Calculated properties

GeLiRuTa [F-43m, No. 216] | HSE06 | calculated minimum direct band gap: 2.235 eV
AuCoPd2 [R-3m, No. 166] | r2SCAN | cell volume per atom: 14.8 Å^3/atom
Ir5NaP3 [P4/nmm, No. 129] | r2SCAN | bulk modulus B: 153 GPa
InKO2 [P63/mmc, No. 194] | DSH | calculated band gap Eg: 5.18 eV
CCl3F3Ge [C2/m, No. 12] | HSE06+D3 (remark: doubtful) | effective mass of electrons: 2.35 m_e
Ba2O2Sb3Sr4 [I4/mmm, No. 139] | r2SCAN+rVV10 | perceptual lightness L*: 52 | a* value: 0.00 | CIELAB b*: -14 | chroma C*: 14
C8H20N14Ni [P-1, No. 2] | r2SCAN+rVV10 | me* (DOS): 3.6 m_e | electron effective density of states (Nc) at room temperature: 1.7e+20 cm⁻³ | energy difference from the first conduction band to the next with the same spin: 2.06 eV | absolute energy difference between the majority- and minority-spin conduction band edges: 0.01 eV | effective mass of a hole (m*h): 5.2 m_e | hole DOS effective mass: 5.4 m_e
AuO36Ta11Y4 [P-1, No. 2] | r2SCANh | magnetization M: 0.00 Bohr magnetons per atom